{"formula": "Tl₅PuTe₄", "sg": "C2/m, No. 12", "xc": "r2SCAN+rVV10", "E_above_hull [meV atom⁻¹]": 33, "cohesive energy Ec [eV per atom]": 3.14, "mass density [g cm⁻³]": 8.49, "formation energy with SOC [eV per atom]": -0.529}
{"formula": "CoPdAgIn", "sg": "Pmmm", "case": "+3% shear strain between [001] and [010]", "xc": "r²SCAN", "electronic density of states near the Fermi level (within about 0.2 eV) [states/eV per atom]": 0.381, "mean magnitude of the group velocity on the Fermi surface [10⁵ m/s]": 6.030, "spin polarisation near the Fermi level [%]": -6.91, "maximum spin magnetic moment on a single atom [μB]": 1.925, "strain energy Es [meV atom⁻¹]": 2.048, "shear stress component [GPa]": 1.441}
{"formula": "Sr₂NiCuSb₂", "sg": "P-6m2, No. 187", "xc": "LDA", "formation energy [eV per atom]": -0.62}
{"formula": "SrPtZn₂Sn", "sg": "Imm2, No. 44", "xc": "r²SCAN", "average Bader volume of Sr [Å³]": 19.2, "average Bader volume of Pt [Å³]": 28.2, "average Bader volume of Zn [Å³]": 18.6, "average Bader volume of Sn [Å³]": 24.7}
{"formula": "C17H38N4O3", "sg": "P1", "xc": "r2SCAN+rVV10", "elastic tensor component C24 [GPa]": 0.6, "elastic tensor component C25 [GPa]": 0.1, "elastic tensor component C26 [GPa]": -2.8, "elastic tensor component C34 [GPa]": 1.6, "elastic tensor component C35 [GPa]": -4.0, "elastic tensor component C36 [GPa]": -2.3}
{"formula": "Tl₂Pu₂TeSe₆", "sg": "C2/m, No. 12", "xc": "r2SCAN+rVV10", "E_above_hull [meV atom⁻¹]": 74, "cohesive energy Ec [eV per atom]": 3.78, "mass density [g cm⁻³]": 7.26, "formation energy with SOC [eV per atom]": -0.931}
{"formula": "Na₂CuHgCl₆", "sg": "P1, No. 1", "xc": "r2SCAN+rVV10", "calculated electronic band gap [eV]": 1.19}
{"formula": "V4GaSiC2", "sg": "P-6m2", "xc": "r²SCAN", "mean interband ε″ (800–2500 nm)": 34}